compound; symmetry; case; theory; result
Mg3P2; Ia-3; Ge on P's site; r2SCAN+rVV10, against HSE06's band edges; "energy separation between the deepest defect level and the nearest band edge 1.09 eV; depth of the Ge donor level below the CBM 1.65 eV; Ge acceptor ionization energy 1.14 eV"
PdSe; P42/mbc; interstitial B; r2SCAN, against HSE06's band edges; energy separation between the deepest defect level and the nearest band edge 0.27 eV
monoclinic Cu2Nb8O21; C2/m, no. 12; interstitial Al (Al(i)); r2SCAN, against HSE06's band edges; energy separation between the deepest defect level and the nearest band edge 0.50 eV
rhombohedral O11Ta2W2; R-3m, no. 166; Mo at the Ta position (Mo(Ta)); r2SCAN+rVV10, against HSE06's band edges; "energy separation between the deepest defect level and the nearest band edge 1.14 eV; dopant donor ionization energy E_C − E_D 1.14 eV; acceptor ionisation energy (E_A − E_V) 3.38 eV"
monoclinic Bi14O34S5; C2, no. 5; interstitial H (H(i)); r2SCAN+rVV10, against HSE06's band edges; "energy separation between the deepest defect level and the nearest band edge 0.65 eV; acceptor ionisation energy (E_A − E_V) 0.65 eV; formation energy of H_i⁺ at the VBM 0.30 eV"